LaAuIn4 in Cmcm was studied in r²SCAN, where its bulk modulus K equals 65 GPa.

In₃GaP₃Sb in No. 160 was studied in r²SCAN, where its electron band mass equals 0.06 m₀.

SrCuSb in No. 194 was studied in HSE06, where its high-frequency dielectric constant equals 11.1, its refractive index equals 3.33, its optical birefringence equals 0.461, its reflectance R (hν < Eg) equals 0.290 and its optical polarizability equals 14.2 Å³ per formula unit.

SrGeTeO6 in P-31c was studied in r2SCAN + SOC, where its VB spin splitting equals 0.00 meV, its k-linear spin-splitting coefficient of the valence band equals 0.00 eV Å, its conduction-band spin splitting equals 0.00 meV and its spin-splitting coefficient αCB equals 0.00 eV Å.

Cu₅Ga in No. 65 was studied in r²SCAN, where its lowest ω_opt(Γ) (< 0 if imaginary) equals 145.3 cm^-1.

Within HSE06, aluminium tantalate in No. 36 is found to have a calculated bandgap of 4.77 eV.

Within r2SCAN+U, ScU₃O₁₀ in No. 2 is found to have a magnetic moment of 0.00 μB/atom.

A pair made of indium on the gallium site and nitrogen on the arsenic site in zincblende gallium(III) arsenide was studied in r²SCAN, where its minimum energy found with respect to the nearest pair for charge 0 and defect–defect distance 4.7 Å equals 0.32 eV.

CS2 in Pnma (at 1 GPa) was studied in DD-RSH-CAM, where its calculated minimum vertical band gap equals 5.325 eV.

SrZr(AsO₄)₂ in No. 12 was studied in r²SCAN, where its shear modulus equals 36.2 GPa, its tensile modulus equals 89.3 GPa, its Poisson's ratio (μ) equals 0.23, its calculated density equals 4.22 g cm⁻³, its modulus of hydrostatic compression equals 46.0 GPa and its Ranganathan–Ostoja-Starzewski anisotropy index equals 1.5.

Ca₂Pt₃Si in No. 166 was studied in r²SCAN, where its CIELAB lightness L* equals 83, its a* equals 1, its yellowness (b*) equals 3 and its chroma in the CIE L*a*b* colour space equals 3.

Within r2SCAN+U, a (100)-oriented double perovskite NiMnIn₂O₆ surface is found to have a surface energy per unit area of 1.58 J/m².

orthorhombic NH₄BF₄ was studied in r2SCAN+rVV10, where its bulk modulus divided by modulus of rigidity equals 2.45, its longitudinal wave velocity equals 4.34 km/s, its transverse wave speed cT equals 2.23 km/s, its mean sound speed equals 2.50 km/s, its Debye temperature θD equals 366 K and its κph,min equals 1.2 W/(m·K).

Within r2SCAN+rVV10, Lu(NO₃)(OH)₂ in No. 4 is found to have a Lu 5d electron count per atom (filled states) of 1.2, a mean energy of the filled lutetium 5d states measured from the valence band edge of -3.07 eV, a Lu 4f electron count per atom (filled states) of 14, a mean energy of the filled lutetium 4f states measured from the valence band edge of -1.46 eV, a N 2p electron count per atom (filled states) of 1.8 and a mean energy of the filled nitrogen 2p states measured from the valence band edge of -7.71 eV.

Ti₂Nb in No. 139 was studied in r2SCAN + SOC, where its magneto-crystalline anisotropy energy density K_MCA equals -0.24 MJ/m³ and its MAE equals -0.040 meV per magnetic atom.

Ni2Se3S in C2/m (C2/m order with 33% unlike pairs) was studied in rev-vdW-DF2, where its enthalpy of formation equals -0.33 eV/atom.

Within r2SCAN with HSE06 band edges, C on P's site in CdGaPS in R3m (in the growth that favours it most) is found to have a formation energy (EF = Eg/2) of 2.10 eV.

Within r²SCAN, a (001)-oriented TaNbO₄ surface in No. 12 (O-terminated, with Ta beneath) is found to have a surface energy per unit area of 0.94 J/m².

Neodymium on the zinc site in ZnSiAsP in No. 24 (in the growth that favours it most) was studied in r2SCAN with HSE06 band edges, where its formation energy (EF = Eg/2) equals 2.79 eV.

RbK₂Tl₃I₆ in No. 12 was studied in TPSS, where its energy relative to the composition-weighted average of RbTlI₂ and KTlI₂ in their R-3m forms equals 0.813 meV/atom.

Y₆SnAs₂Te₃ in No. 12 was studied in r2SCAN+rVV10, where its Y 4d partial density of states at the Fermi level per eV per Y atom equals 0.55, its Sn 5s partial density of states at the Fermi level per eV per Sn atom equals 0.004, its Sn 5p partial density of states at the Fermi level per eV per Sn atom equals 0.16, its As 4s partial density of states at the Fermi level per eV per As atom equals 0.003, its As 4p partial density of states at the Fermi level per eV per As atom equals 0.056 and its Te 5s partial density of states at the Fermi level per eV per Te atom equals 0.003.

SrPtZnAl in No. 160 was studied in r²SCAN, where its elastic stiffness C11 equals 165 GPa, its elastic stiffness C12 equals 61.7 GPa, its elastic stiffness C13 equals 23.6 GPa, its elastic stiffness C33 equals 96.0 GPa, its elastic stiffness C44 equals 13.9 GPa and its elastic stiffness C14 equals -1.0 GPa.

C₂₄H₂₈LiN₈PrS₄ in No. 82 was studied in HSE06 (remark: 4f levels left out), where its calculated bandgap equals 3.34 eV.

Fluorine on the oxygen site in amorphous O₄₅.₄₅Hf₁₈.₁₈Si₁₈.₁₈N₁₈.₁₈ (mean over sites) was studied in r²SCAN (remark: the same calculation in HSE06 failed its lab check in oxides; a learned potential made the glass), where its (+/0) thermodynamic transition level above the valence band edge equals 3.10 eV, its (0/−) thermodynamic transition level above the valence band edge equals 2.64 eV and its (+/−) thermodynamic transition level above the valence band edge equals 2.87 eV.